Calculated properties

TaLi₇O₆ (No. 146), Mg_Li defect, 3a (0, 0, 0)
functional: r²SCAN with HSE06 band edges
remark: further charges may be stable
E(+/0) - E_VBM: 4.69 eV
E_CBM - E(+/0): 1.41 eV

hexagonal germanium oxide, S_O defect
functional: HSE06
remark: further charges may be stable
E(4+/2+) - E_VBM: 1.50 eV
E_CBM - E(4+/2+): 4.09 eV
E(2+/+) - E_VBM: 1.56 eV
E_CBM - E(2+/+): 4.04 eV
E(+/0) - E_VBM: 1.58 eV
E_CBM - E(+/0): 4.01 eV

Ba2ZnO3 (C2/c), N on O's site, site 4e at 0 0.41 0.25
functional: r²SCAN with HSE06 band edges
E(0/-) - E_VBM: 2.09 eV
E_CBM - E(0/-): 2.32 eV

BeZnSi₂N₄ (No. 82), Li_Be defect
functional: HSE06
remark: further charges may be stable
E(0/-) - E_VBM: 0.66 eV
E_CBM - E(0/-): 4.13 eV

arsenic(V) fluoride (No. 87), V_F defect
functional: HSE06
remark: By its imaginary polar vibration the perfect crystal would distort at 0 K, and these numbers are for the undistorted form
E(+/0) - E_VBM: 4.37 eV
E_CBM - E(+/0): 2.35 eV
E(0/-) - E_VBM: 4.47 eV
E_CBM - E(0/-): 2.25 eV

BiMgVO5 (P21/c), Bi on Mg's site
functional: HSE06
E(+/0) - E_VBM: 3.86 eV
E_CBM - E(+/0): 0.53 eV

CdAlSbS (R3m), interstitial H
functional: r²SCAN+rVV10 with HSE06 band edges
E(+/-) - E_VBM: 0.58 eV
E_CBM - E(+/-): 0.46 eV

InLaS₃ (No. 62), Zr_La defect
functional: r²SCAN with HSE06 band edges
remark: further charges may be stable
E(+/-) - E_VBM: 1.57 eV
E_CBM - E(+/-): 0.22 eV

rubidium triiodide (No. 62), V_I defect, crystallographic site 4c, frac. coords. [0.34, 0.25, 0.35]
functional: HSE06
remark: From another starting structure this defect rearranged the whole cell, so a lower form exists, its energies are upper limits, and its levels may be wrong
E(+/0) - E_VBM: 1.20 eV
E_CBM - E(+/0): 1.38 eV
E(0/-) - E_VBM: 1.30 eV
E_CBM - E(0/-): 1.28 eV

ZrMg₄N₄ (No. 2), C_N defect, 2i site at (0.5, 0.8, 0.9)
functional: HSE06
E(+/0) - E_VBM: 0.57 eV
E_CBM - E(+/0): 1.84 eV
E(0/-) - E_VBM: 1.17 eV
E_CBM - E(0/-): 1.23 eV

chalcopyrite magnesium silicon arsenide, P_Si defect
functional: r²SCAN with HSE06 band edges
remark: further charges may be stable
E(+/-) - E_VBM: 1.44 eV
E_CBM - E(+/-): 0.37 eV

lithium metagermanate (No. 36), V_O defect, Wyckoff position 8b at (0.15, 0.18, 0.4)
functional: DD-RSH-CAM
remark: further charges may be stable
E(2+/0) - E_VBM: 4.06 eV
E_CBM - E(2+/0): 4.03 eV